First-principles data

rock-salt germanium monosulfide by PBEsol => unit-cell volume 151.4 Å³, number of formula units Z 4
La₁₂Zn₃Al (P4/mmm) by PET-OMat-S (machine-learned potential) => unit-cell volume (16 atoms) 490.4 Å³
CdHgSeTe (R3m) by PBEsol => volume of the unit cell (hexagonal axes) 376.8 Å³, number of formula units Z 3
Li3CuCl4 (R3m) by r2SCAN-L => volume of the unit cell (hexagonal axes, Z = 3) 470.8 Å³, volume per atom 19.62 Å³
monoclinic lanthanum tantalate (P2₁/c) by PBE => cell volume V 334.9 Å³, number of formula units Z 4
alpha-PbO2-type tin dioxide by PBEsol => unit-cell volume 143.2 Å³, number of formula units Z 4, volume per atom 11.93 Å³
W₂Co₂₁B₆ (Fm-3m) by r2SCAN => cell volume (116 atoms) 1126 Å³, volume per atom 9.710 Å³
InAl₃P₃N (P3m1) by PBEsol => unit-cell volume 151.1 Å³, number of atoms in the cell 8